Calculations on ZrCeBa2O6 [C2/m] with DFT (r2SCAN) yield a unit-cell volume (Z = 2) of 320.0 Å³ and a volume per atom of 16.00 Å³.
With SCAN, we obtain for Ga3InSb4 [P-43m] a volume of the unit cell of 239.0 Å³, a number of formula units Z of 1 and a volume per atom of 29.87 Å³.